Computed values

formula & space group & theory & computed blueshift of the absorption onset from the bandgap [eV] & direct absorption onset at α = 10 μm⁻¹ [eV] & direct optical absorption coefficient α at λ = 589 nm [per μm] & limiting efficiency of a 0.5-micrometre-thick solar cell based on the direct absorption spectrum [%] \\
\hline
ordered CaAs$_{0.5}$P$_{0.5}$ & P$\bar{6}$m2, #187 & r²SCAN+rVV10 shifted to the HSE06 gap & 1.59 & 2.44 & 0.73 & 4.0 \\
CaFe$_{2}$CmO$_{6}$ & P$\bar{1}$, #2 & r²SCAN+U shifted to the HSE06 gap & 0.13 & 1.18 & 25 & 26.2 \\